Simulation summary

## CaCuSb in P6₃/mmc, on the lattice of CaCuAs
GGA-PBEsol results
remark: without LO-TO splitting
highest phonon wavenumber at q = 0 (without LO–TO splitting): 297 cm-1

## BaTe2F10 in C2/c, holes
r²SCAN with spin–orbit coupling results
(PF/τ)_max (300 K): 18 ×10¹⁰ W/(m K² s)
(PF/τ)_max (600 K): 20 ×10¹⁰ W/(m K² s)
(PF/τ)_max (900 K): 20 ×10¹⁰ W/(m K² s)

## MnTi₄Se₈ in R-3m
r²SCAN results
net magnetization: 0.00 μB/atom

## Zr3RhPt2Zn2Al in Amm2
r²SCAN results
atomic volume: 17.3 Å³ per atom

## CoAlPaO6 in P312
r²SCAN+U results
electron effective mass in the ab plane: 9.9 m_e

## BaMgVF₇ in P2₁/c
r²SCAN+U results
magnetic moment on the vanadium atom: 1.50 Bohr magnetons

## V₂OF₇ in Cm
r²SCAN+U+rVV10 and HSE06 results
square of the largest thickness-shear coupling factor k: 17.1 %
highest transverse thin-film piezoelectric coefficient e31,f: 0.18 C/m2
energy-harvesting figure of merit FOM_max: 0.85 GPa

## AcAg₂ in P6/mmm
r²SCAN results
minimum Ag–Ag interatomic distance: 2.78 angstrom
nearest-neighbour Ac–Ag distance: 3.44 angstrom

## RbSnP in P63mc
r²SCAN+rVV10 shifted to the HSE06 gap results
theoretical absorption onset relative to the band gap: 0.24 eV
photon energy hν at the 10 per micron onset of direct absorption: 2.45 eV
direct absorption coefficient at 589 nm: 4.3 per μm
limiting efficiency of a 0.5-micrometre-thick solar cell based on the direct absorption spectrum: 26.0 %

## Sc₂Ru₅ZnSi₂ in P4/mbm
r²SCAN results
electric field gradient Vzz at Sc: -2.25 ×10²¹ V/m²
asymmetry parameter of the electric field gradient at Sc: 0.52
size of the Sc NMR quadrupolar coupling CQ: 12.0 MHz
highest-frequency Sc NQR line: 2.50 MHz
electric field gradient Vzz at Zn: 1.11 ×10²¹ V/m²
asymmetry parameter of the electric field gradient at Zn: 0.00

## Sr2TaWO6 in Fm-3m
r²SCAN+U results
formation enthalpy: -2.99 eV atom⁻¹

## WMo₂Se₂Te₄ in P3m1, P incorporated on the Te sublattice (site 2 of 4), 1 in 28
HSE results
remark: doubtful: it includes the strain energy of another functional's geometry
substitutional energy: 0.59 eV

## Ag₂Au in Immm
r²SCAN results
Im ε_inter at ħω = 0.5 eV: 25
Im ε_inter at ħω = 0.75 eV: 37
Im ε_inter at ħω = 1 eV: 16
Im ε_inter at ħω = 1.25 eV: 6.6
Im ε_inter at ħω = 1.5 eV: 3.6
Im ε_inter at ħω = 2 eV: 1.5

## ordered PbSe₀.₂₅Te₀.₇₅ in R-3m
MACE-MPA-0 (machine-learned potential) results
atomic volume: 34.1 Å³ per atom

## K2Na2NbW3O12 in Pmm2
HSE results
theoretical E_gap: 0.00 eV

## YMg2Rh4Sn in R-3m
r²SCAN results
real permittivity ε′ at 633 nm: -0.67
optical dielectric constant (imaginary part, 633 nm): 16